First-principles data

formula & space group & system & method & remark & result \\
\hline
AuAlTe2 & Ibam & F on Te's site & r²SCAN+rVV10 with HSE06 band edges & - & (−1/+1) transition level above the valence band 0.80 eV; (−1/+1) transition level below the conduction band 0.60 eV \\
galena (lead monosulfide) & - & bismuth substituting for lead & r²SCAN+rVV10 with HSE06 band edges & further charges may be stable & (0/+1) donor level above the valence band 0.80 eV; donor ionization energy (0/+1) 0.00 eV \\
orthorhombic CuMgP & Pnma, #62 & zinc substituting for copper & r²SCAN with HSE06 band edges & further charges may be stable & (0/+1) donor level above the valence band 0.48 eV; donor ionization energy (0/+1) 0.01 eV \\
GaF3 & R-3c & Sn on Ga's site & r²SCAN with HSE06 band edges & - & (0/+1) donor level above the valence band 6.45 eV; donor ionization energy (0/+1) 1.30 eV; acceptor ionization energy (−1/0) 6.59 eV; (−1/0) acceptor level below the conduction band 1.16 eV \\
monoclinic dibismuth tetroxide & C2/c, #15 & nitrogen substituting for oxygen, 8f site at (0.18, 0.44, 0.66) & r²SCAN with HSE06 band edges & further charges may be stable & (+1/+3) transition level above the valence band 1.57 eV; (+1/+3) transition level below the conduction band 0.78 eV; (−1/+1) transition level above the valence band 1.73 eV; (−1/+1) transition level below the conduction band 0.61 eV \\
monoclinic ordered Mg$_{0.5}$Zn$_{0.5}$Se & Cm, #8 & praseodymium substituting for zinc, 2a position with (x, y, z) = (0.49, 0, 0.49) & hybrid DFT (HSE06) & 4f levels left out & (0/+1) donor level above the valence band 2.96 eV; donor ionization energy (0/+1) 0.04 eV \\
HfSnSi2O7 & C2 & Nb on Hf's site & DD-RSH-CAM & - & (−3/−2) triple acceptor level above the valence band 4.04 eV; (−3/−2) triple acceptor level below the conduction band 1.15 eV \\
RbYO2 & R-3m & C on O's site & hybrid DFT (HSE06) & further charges may be stable & (0/+4) transition level above the valence band 2.38 eV; (0/+4) transition level below the conduction band 2.78 eV; acceptor ionization energy (−1/0) 3.49 eV; (−1/0) acceptor level below the conduction band 1.67 eV; (−2/−1) double acceptor level above the valence band 4.20 eV; (−2/−1) double acceptor level below the conduction band 0.96 eV \\
triclinic MgGe$_2$O$_5$ & P$\bar{1}$, #2 & lithium substituting for magnesium & DD-RSH-CAM & further charges may be stable & acceptor ionization energy (−1/0) 2.50 eV; (−1/0) acceptor level below the conduction band 3.91 eV \\
rhombohedral ordered ZnTe$_{0.25}$Se$_{0.75}$ & R3m, #160 & fluorine substituting for tellurium & hybrid DFT (HSE06) & - & (−1/+1) transition level above the valence band 1.14 eV; (−1/+1) transition level below the conduction band 0.38 eV \\
orthorhombic Sn$_2$Ca$_5$As$_6$ & Pbam, #55 & aluminum substituting for tin & r²SCAN+rVV10 with HSE06 band edges & - & acceptor ionization energy (−1/0) 0.01 eV; (−1/0) acceptor level below the conduction band 0.79 eV \\
a-O$_{0.6667}$Ti$_{0.3333}$ & - & chromium substituting for titanium, ⟨…⟩ over sites & hybrid DFT (HSE06) & this method failed its lab check; a learned potential made the glass & (0/+1) donor level above the valence band 1.70 eV; donor ionization energy (0/+1) 2.54 eV; acceptor ionization energy (−1/0) 2.00 eV; (−1/0) acceptor level below the conduction band 2.24 eV \\
ordered inverse spinel magnesium gallium oxide & P4$_1$22, #91 & silicon substituting for gallium, at (0.5, 0.24, 0) on the 4b Wyckoff position & r²SCAN with HSE06 band edges & further charges may be stable & (0/+1) donor level above the valence band 4.71 eV; donor ionization energy (0/+1) 0.04 eV \\
trirutile-type lithium hexafluorogermanate & - & thulium substituting for lithium & r²SCAN with HSE06 band edges & 4f levels left out & (0/+2) transition level above the valence band 5.66 eV; (0/+2) transition level below the conduction band 3.15 eV; (−2/0) transition level above the valence band 7.13 eV; (−2/0) transition level below the conduction band 1.68 eV \\
double perovskite strontium zinc tungstate & P2$_1$/c, #14 & lanthanum substituting for strontium & hybrid DFT (HSE06) & further charges may be stable; The perfect crystal gains by a distortion that a defect or a carrier set off in another calculation, so it is probably unstable at 0 K, and these numbers are for the undistorted form & (0/+1) donor level above the valence band 3.92 eV; donor ionization energy (0/+1) 0.66 eV \\
Cu6Hg3As4S12 & R3 & Hg vacancy & r²SCAN with HSE06 band edges & - & acceptor ionization energy (−1/0) 0.04 eV; (−1/0) acceptor level below the conduction band 1.21 eV; (−2/−1) double acceptor level above the valence band 0.16 eV; (−2/−1) double acceptor level below the conduction band 1.09 eV \\